DFT results

Sr3Pd2Ga9 (Immm) by r²SCAN -> field gradient Vzz (Pd) 3.02 ×10²¹ V/m², field gradient's asymmetry (Pd) 0.57, quadrupole coupling size (Pd) 48.1 MHz, highest NQR line (Pd) 13.7 MHz